Na2Cu2SnTe4 in C2/m was studied in r²SCAN, where its average of the 6 shortest interatomic distances from the Sn site equals 2.999 Å.